Simulation summary

At the r2SCAN meta-GGA level, CeNi3 in P63/mmc shows a cell volume (24 atoms) of 339.6 Å³. At the r2SCAN meta-GGA level, Au3In2Sr2 in Cmcm shows a unit cell volume of 723.0 Å³ and a number of formula units Z of 4. At the r2SCAN meta-GGA level, CsRb2Li3Sb2 in R-3m shows a volume of the conventional unit cell (hexagonal axes, 24 atoms) of 894.7 Å³ and a volume per atom of 37.28 Å³. According to PET-OMAD-S (machine-learned potential), Al3In2N3Sb2 in Cm has a unit cell volume (Z = 2) of 367.2 Å³. According to DFT (PBE), NiPt in R-3m has a cell volume V (hexagonal axes) of 81.37 Å³ and a number of formula units Z of 3. At the DFT (PBEsol) level, Ac4CdGe2Hg in R-3m shows a cell volume (hexagonal axes) of 717.8 Å³, a number of formula units Z of 3 and a volume per atom of 29.91 Å³. At the r2SCAN+SOC level, Ag3BaLu2 in P4/mmm shows a cell volume V (6 atoms) of 151.2 Å³ and a volume per atom of 25.19 Å³. According to MACE-MPA-0 (machine-learned potential), full-Heusler HfRu2Sn has a volume of the unit cell of 263.0 Å³ and a number of atoms in the cell of 16.